Calculated properties

| Compound | Symmetry | experimental value | Theory | Result |
|---|---|---|---|---|
| orthorhombic CsK5Ru2O9 | Pnma, orthorhombic | - | r²SCAN | average QTAIM atomic volume of Cs 37.1 Å³; average QTAIM atomic volume of K 19.4 Å³; average QTAIM atomic volume of Ru 12.2 Å³; average QTAIM atomic volume of O 17.6 Å³ |
| beta-rhenium(IV) chloride | - | ReCl4 (phase not stated): Curie-Weiss temperature -25 K (fit over 90-300 K, magnetic susceptibility) | r2SCAN+rVV10 | θCW -244 K |
| triclinic Na2Mg5(PO4)4 | P-1, triclinic | - | r²SCAN | electron DOS mass mde 0.48 m0; effective density of states for electrons at T = 300 K 8.3e+18 cm^-3; CB1–CB2 separation 2.52 eV; effective mass of a hole (m*h) 7.5 m0; hole DOS effective mass 10 m0; effective density of states for holes at T = 300 K 8.2e+20 cm^-3 |
| AlGaAs2(100) [zincblende (110)] covered by CsCl(110) | - | - | r2SCAN+rVV10 | work of separation 0.32 J m-2; d_min (film–substrate) 2.87 Å; interfacial dipole -2.84 eV |
| hexagonal Sc6RuSn2 | P-62m, hexagonal | - | r²SCAN | mean Ru spin moment together with the spin it induces in its surroundings 0.08 μB |
| trigonal Hf11Mn2Os8Ir3 | P-3m1, trigonal | - | r²SCAN | magnetization M 0.2 μ_B/atom |
| Ta3Nb8Pt2 | P-1 | - | r²SCAN | average volume per atom 17 Å^3/atom |
| cubic LiAlGe | F-43m, cubic | - | r²SCAN | static relative permittivity 17 |